DFT results

[revTPSS] C14 TiCr2 (space group #194): lattice parameter a = 4.837 Å, c-axis length = 7.766 Å [experimental value: a = 4.932, c = 7.961 Å (MgZn2 type (C14), high-temperature phase)]
[PBEsol] NaVF3 (space group Imma): lattice parameter a = 5.628 Å, b lattice parameter = 7.882 Å, c-axis length = 5.587 Å, crystal density = 3.509 g/cm³, mean NN distance = 2.104 Å